Calculations on RbCsSe [P4/nmm] with DFT-PBEsol yield a cell volume (Z = 2) of 247.4 Å³.
With HSEsol, we obtain for β-Bi2O3 a unit cell volume of 332.8 Å³, a number of atoms in the cell of 20 and a volume per atom of 16.64 Å³.